Computed values

KAg2PaTe4 [C2/m] by r²SCAN => total magnetization 0.00 μB per formula unit
MnRu3 [Pmmm] by PBEsol (remark: another spin order may be lower) => total magnetization 1.61 μB per formula unit
SrAlGeH [P3m1] by HSE06 => total magnetization 0.00 μB per formula unit
Ba2UCuO6 [I4/m] by Hartree-Fock (remark: other calculations of this phase find no net moment) => total magnetization 1.0 μB per formula unit
RuIr2NbO8 [Cmm2] by LAK (remark: another spin order may be lower) => total magnetization 0.99 μB per formula unit
Ba3GeCl2 [Immm] by r2SCANh => total magnetization 0.00 μB per formula unit
HNiOCl [R3m] by r²SCAN (remark: other calculations of this phase find no net moment) => total magnetization 2.0 μB per formula unit
Ta3WOs [I4mm] by r²SCAN => total magnetization 0.00 μB per formula unit
MnAs2O4 [P42/mbc] by PBEsol (remark: not the ground state) => total magnetization 5.00 μB per formula unit
TcO2F3 [P21/c] by r2SCAN+rVV10 => total magnetization 0.00 μB per formula unit
Sr2CrF6 [P4/mbm] by r2SCAN+U => total magnetization 0.00 μB per formula unit
Y6NiAl2 [Fm-3m] by r²SCAN (remark: the magnetic order is undecided) => total magnetization 1.87 μB per formula unit
MgZrAl2 [P4/mmm] by r²SCAN => total magnetization 0.00 μB per formula unit
KNaO [P4/nmm] by r²SCAN => total magnetization 0.00 μB per formula unit
Mn2ZnAl [P4/mmm] by PBEsol (remark: other calculations of this phase find no net moment) => total magnetization 5.09 μB per formula unit
TiH2(BH4) [Pban] by r2SCAN+D4 (remark: the magnetic order is undecided) => total magnetization 1.00 μB per formula unit
K2SrSmH6 [P4/nmm] by PBE (remark: 4f moments left out) => total magnetization 0.00 μB per formula unit
Rb2NiO2 [I4/mmm] by r2SCAN+U => total magnetization 0.00 μB per formula unit
Bi3NbO5 [Pca21] by r2SCAN+rVV10 => total magnetization 0.00 μB per formula unit
Mn2Cu3Sb4 [P63/mmc] by r²SCAN => total magnetization 6.06 μB per formula unit
EuH2 (europium(II) hydride) [P42/mnm] by r²SCAN (remark: another spin order may be lower) => total magnetization 7.00 μB per formula unit
SrLaGaSnO6 [P21] by r²SCAN => total magnetization 0.00 μB per formula unit
DyZnSb2 [P4/nmm] by r²SCAN (remark: 4f moments left out) => total magnetization 0.00 μB per formula unit
Li4InGa3Te8 [P-4] by r2SCAN+rVV10 => total magnetization 0.00 μB per formula unit